According to r2SCAN meta-GGA, MnZrAs (P6̄2m) has a magnetic moment of 0.0 μB per atom.

According to r²SCAN-L, Ga₂Co₅Fe (I4/mmm) (uniaxially strained by +2% along [100]) has a magnetic moment of 1.2 μB per atom.

According to r2SCAN meta-GGA, Hf₈N₅ (P4̄m2) has a magnetic moment of 0.0 μB per atom.

According to r2SCAN meta-GGA, CuCaBa₃Si₆O₁₇ (Ama2) has a magnetic moment of 0.0 μB per atom.